monoclinic Ge3Te8Ti in P2 by MACE-MPA-0 (machine-learned potential) (remark: doubtful: the cell and its end members may not have kept one structure) → mixing enthalpy with respect to Pbcn GeTe2 and Pbcn TiTe2 8.222 meV atom⁻¹